## ZrTi7C2N2 (space group Imm2)
LDA results
remark: doubtful: it includes the strain energy of another functional's geometry
energy of mixing from Zr4CN and Ti4CN in the Cmmm structure: 24.39 meV/atom